Computed values

When MoTaO4 (I41md) is calculated with r2SCAN+U, the entropy of lattice vibrations at 50 K is 7.2 J/(mol K), the entropy of lattice vibrations at 100 K is 28.2 J/(mol K), the entropy of lattice vibrations at 200 K is 76.2 J/(mol K), the entropy of lattice vibrations at 298 K is 117.6 J/(mol K), the entropy of lattice vibrations at 600 K is 207.6 J/(mol K) and the entropy of lattice vibrations at 1000 K is 280.2 J/(mol K).